{"compound": "Ti4W", "space_group": "P2_1/m", "method": "r2SCAN meta-GGA", "volume of the unit cell (Z = 2) [Å³]": 168.2, "volume per atom [Å³]": 16.82}
{"compound": "MgOs2Ta", "space_group": "P4/mmm", "method": "HSE06 hybrid DFT", "volume of the unit cell [Å³]": 61.38, "number of atoms in the cell": 4}